With MACE-MPA-0 (machine-learned potential), we obtain for Ni₂RuSi₄ (R3̄m) a C11 of 145.6 GPa, a C12 of 147.8 GPa, a C13 of 127.2 GPa, a C33 of 314.0 GPa and a C44 of 93.72 GPa. With DFT-PBEsol, we obtain for LiZn2GaCd (I-4m2) (remark: doubtful: the cell is unstable against strain in DFT) a C11 of 32.22 GPa, a C12 of 60.84 GPa, a C13 of 47.99 GPa, a C33 of 82.25 GPa and a C44 of 4.77 GPa. Calculations on ordered In₀.₂₅Al₀.₇₅As (I4/mmm) with GFN1-xTB (tight binding) yield a C11 of 251.2 GPa, a C12 of 24.38 GPa, a C13 of 13.18 GPa, a C33 of 250.5 GPa and a C44 of -6.48 GPa. With DFT-PBEsol, we obtain for Zn₂C (P3̄m1) (remark: doubtful: the cell is unstable against strain in DFT) a C11 of 179.1 GPa, a C12 of 42.68 GPa, a C13 of 55.41 GPa, a C33 of 88.78 GPa and a C44 of -20.69 GPa. With PET-OMat-S (machine-learned potential), we obtain for Ti7Ru (I4/mmm) a C11 of 155.2 GPa, a C12 of 101.0 GPa, a C13 of 97.60 GPa, a C33 of 145.2 GPa and a C44 of -13.72 GPa. Calculations on Ta2Re (I4/mmm) (on the lattice of Ta2Cr) with SevenNet-0 (machine-learned potential) (remark: doubtful: it relaxed to a cell whose proportions differ from the given one's by over 8%) yield a C11 of 325.2 GPa, a C12 of 281.6 GPa, a C13 of 275.6 GPa, a C33 of 238.5 GPa and a C44 of 60.64 GPa. Calculations on TaCrF₆ (Fm3̄m) with DFT-PBEsol (remark: doubtful: the cell is unstable against strain in DFT) yield a C11 of -76.52 GPa, a C12 of 85.70 GPa and a C44 of 3.93 GPa. Calculations on fcc W with DFT-PBEsol (remark: doubtful: the cell is unstable against strain in DFT) yield a C11 of 89.00 GPa, a C12 of 408.4 GPa and a C44 of -127.3 GPa.